Computed values

crystal & symmetry & system & theory & result \\
\hline
rhombohedral BaI$_6$Sn$_2$ & R$\bar{3}$m & - & optB88-vdW & minimum optical phonon frequency ω$_{min}$ at the Γ point (imaginary modes negative) 15.84 cm^-1 \\
monoclinic Ge$_4$MoNb & C2/m & - & HSE06 hybrid DFT & minimum optical phonon frequency ω$_{min}$ at the Γ point (imaginary modes negative) 148.1 cm^-1 \\
InAl4N4Sb & R3m & - & DFT (PBEsol) & minimum optical phonon frequency ω$_{min}$ at the Γ point (imaginary modes negative) 29.12 cm^-1 \\
monoclinic As$_4$BaMg$_2$Sr$_3$ & Cm & ε_[001] = +1.5%, uniaxial & DFT (PBEsol) & minimum optical phonon frequency ω$_{min}$ at the Γ point (imaginary modes negative) 65.99 cm^-1 \\
cubic IrTa$_2$Ti & Fm$\bar{3}$m & - & r2SCAN meta-GGA & minimum optical phonon frequency ω$_{min}$ at the Γ point (imaginary modes negative) 150.4 cm^-1 \\
Y3FeNi2 & P4/mmm & - & DFT (PBEsol) & minimum optical phonon frequency ω$_{min}$ at the Γ point (imaginary modes negative) 64.57 cm^-1 \\
CsKRb2Li4Te4 & I4mm & -0.75% biaxial strain in the (001) plane & DFT (PBEsol) & minimum optical phonon frequency ω$_{min}$ at the Γ point (imaginary modes negative) 53.45 cm^-1; orientationally averaged electronic relative permittivity ε$_r$,∞ 4.684; polarization-averaged long-wavelength refractive index 2.164; Δn (n$_e$ − n$_o$) -0.085 \\
cubic B$_6$Sr & Pm$\bar{3}$m & - & PET-OMat-S (machine-learned potential) & minimum optical phonon frequency ω$_{min}$ at the Γ point (imaginary modes negative) 169.7 cm^-1 \\
B19 MoRh & Pmma & +1.2% uniaxial strain along [010] & PET-OMAD-S (machine-learned potential) & minimum optical phonon frequency ω$_{min}$ at the Γ point (imaginary modes negative) 91.86 cm^-1 \\
monoclinic KNbO$_6$Sc$_2$ & C2/m & using the KY$_2$NbO$_6$ cell parameters & r2SCAN meta-GGA & minimum optical phonon frequency ω$_{min}$ at the Γ point (imaginary modes negative) -114.6 cm^-1; orientationally averaged electronic relative permittivity ε$_r$,∞ 4.117; polarization-averaged long-wavelength refractive index 2.029 \\
rhombohedral F$_6$IrSr & R$\bar{3}$ & - & DFT (PBEsol) & minimum optical phonon frequency ω$_{min}$ at the Γ point (imaginary modes negative) 60.61 cm^-1 \\
Ga2Al5As5Bi2 & R3m & - & PET-OMat-S (machine-learned potential) & minimum optical phonon frequency ω$_{min}$ at the Γ point (imaginary modes negative) 22.64 cm^-1 \\
tetragonal As$_4$BeGe$_2$Mg & I$\bar{4}$2m & - & PET-OMat-S (machine-learned potential) & minimum optical phonon frequency ω$_{min}$ at the Γ point (imaginary modes negative) 84.95 cm^-1 \\
tetragonal N$_2$OTi$_2$ & I4/mmm & - & DFT (PBEsol) & minimum optical phonon frequency ω$_{min}$ at the Γ point (imaginary modes negative) 201.7 cm^-1 \\
cubic GeIrV$_6$ & Pm$\bar{3}$ & - & PET-OMat-S (machine-learned potential) & minimum optical phonon frequency ω$_{min}$ at the Γ point (imaginary modes negative) 127.8 cm^-1 \\
rhombohedral As$_4$Ga$_4$InP & R3m & at 3 GPa & DFT (PBEsol) & minimum optical phonon frequency ω$_{min}$ at the Γ point (imaginary modes negative) 34.22 cm^-1 \\